DFT results

With r2SCAN shifted to the HSE06 gap, we obtain for Na$_2$ZrGeO$_5$ (P2$_1$/c) an index of refraction at 589 nm approximately perpendicular to the bc-plane of 1.79, a principal index of refraction at λ = 589 nm with vibration direction 4° from c of 1.80 and a refractive index along the b axis at 589 nm of 1.82. Calculations on Cs$_3$PmV$_2$O$_8$ (P$\bar{3}$m1) with r2SCAN shifted to the HSE06 gap yield a real part of the refractive index at 589 nm with the electric field perpendicular to c of 1.88 and a c-axis refractive index at 589 nm of 1.90. With r2SCAN+rVV10 shifted to the HSE06 gap, we obtain for Fr2S2 (Immm) an a-axis refractive index at 589 nm of 1.84, a refractive index along the b axis at 589 nm of 2.03 and a c-axis refractive index at 589 nm of 1.85. Calculations on YCuTe2 (P-421m) with r2SCAN+rVV10 shifted to the HSE06 gap yield a real part of the refractive index at 589 nm with the electric field perpendicular to c of 4.08 and a c-axis refractive index at 589 nm of 3.71. With r2SCAN+rVV10 shifted to the HSE06 gap, we obtain for C$_{16}$H$_{22}$La$_2$O$_{14}$P$_4$ (P$\bar{1}$) a principal index of refraction at λ = 589 nm with vibration direction 63° from c of 1.62, a RI at 589 nm (vibration direction 27° from a) of 1.79 and a principal index of refraction at λ = 589 nm with vibration direction 29° from c of 1.85. Calculations on Ag$_2$BiZnF$_8$ (P2/m) with r2SCAN shifted to the HSE06 gap yield a refractive index along the b axis at 589 nm of 1.26, a RI at 589 nm (vibration direction 14° from a) of 1.69 and a principal index of refraction at λ = 589 nm with vibration direction 21° from c of 1.90. With r2SCAN+U shifted to the HSE06 gap, we obtain for LiUCl$_4$ (I4$_1$/a) a real part of the refractive index at 589 nm with the electric field perpendicular to c of 1.86 and a c-axis refractive index at 589 nm of 1.90. Calculations on Na$_2$PaS$_3$ (C2/m) with r2SCAN shifted to the HSE06 gap yield a refractive index n for 589 nm light polarised normal to (001) of 2.17, a refractive index along the b axis at 589 nm of 2.30 and an a-axis refractive index at 589 nm of 2.30. With r2SCAN+rVV10 shifted to the HSE06 gap, we obtain for Rb$_3$Tl$_2$AgCl$_6$ (C2/m) a refractive index (589 nm, nearly ⊥ ab plane) of 1.81, a RI at 589 nm (vibration direction 3° from a) of 1.84 and a refractive index along the b axis at 589 nm of 1.84. Calculations on TlUCl$_5$ (C2/c) with r2SCAN+U shifted to the HSE06 gap yield a principal index of refraction at λ = 589 nm with vibration direction 14° from c of 1.76, a refractive index along the b axis at 589 nm of 1.82 and a RI at 589 nm (vibration direction 37° from a) of 1.84. Calculations on Ba6Bi2Te3O18 (Immm) with r2SCAN shifted to the HSE06 gap with spin–orbit coupling yield an a-axis refractive index at 589 nm of 2.18, a refractive index along the b axis at 589 nm of 2.18 and a c-axis refractive index at 589 nm of 2.17. Calculations on TlCoSbF6 (P3, no. 143) with r2SCAN+U shifted to the HSE06 gap yield a real part of the refractive index at 589 nm with the electric field perpendicular to c of 1.73 and a c-axis refractive index at 589 nm of 1.67.